{"formula": "calcium lead fluoride (CaPbF6)", "sg": "No. 148", "xc": "r²SCAN", "remark": "without LO-TO splitting", "top zone-centre optical mode [1/cm]": 525}
{"formula": "AuP2O6", "sg": "No. 15", "xc": "r²SCAN", "remark": "without LO-TO splitting", "top zone-centre optical mode [1/cm]": 1272}
{"formula": "Mn-Cu-Zn compound MnCuZn6", "sg": "No. 123", "xc": "GGA-PBEsol", "remark": "doubtful: it relaxed to a cell whose proportions differ from the given one's by over 8%; without LO-TO splitting", "top zone-centre optical mode [1/cm]": 230}
{"formula": "Pt-Au compound PtAu5", "sg": "No. 65", "xc": "r²SCAN", "remark": "without LO-TO splitting", "top zone-centre optical mode [1/cm]": 150}
{"formula": "calcium nickel carbide (Ca2NiC2)", "sg": "No. 164", "xc": "PET-OMat-S (machine-learned potential)", "remark": "without LO-TO splitting", "top zone-centre optical mode [1/cm]": 1535}
{"formula": "Mo2SSe2Te", "sg": "R3m", "case": "-1.2% biaxial strain in the (0001) plane", "xc": "MACE-MPA-0+D3(BJ) (machine-learned potential)", "remark": "without LO-TO splitting", "top zone-centre optical mode [1/cm]": 413}
{"formula": "GeTe2", "sg": "No. 60", "xc": "GGA-PBEsol", "remark": "without LO-TO splitting", "top zone-centre optical mode [1/cm]": 155}
{"formula": "CoPd5", "sg": "P-62m", "xc": "MEAM (force field)", "remark": "without LO-TO splitting", "top zone-centre optical mode [1/cm]": 245}
{"formula": "W-Ir compound WIr8", "sg": "No. 139", "xc": "PET-OMat-S (machine-learned potential)", "remark": "without LO-TO splitting", "top zone-centre optical mode [1/cm]": 194}
{"formula": "MgZn5Se2Te4", "sg": "No. 156", "xc": "PET-OMat-S (machine-learned potential)", "remark": "without LO-TO splitting", "top zone-centre optical mode [1/cm]": 293}
{"formula": "aluminum tantalum carbide (Al2TaC3)", "sg": "No. 164", "case": "in the Zr2TaC3 lattice", "xc": "PET-OMat-S (machine-learned potential)", "remark": "without LO-TO splitting", "top zone-centre optical mode [1/cm]": 514}
{"formula": "rhodium antimonide (RhSb2)", "sg": "No. 14", "xc": "r²SCAN", "remark": "without LO-TO splitting", "top zone-centre optical mode [1/cm]": 232}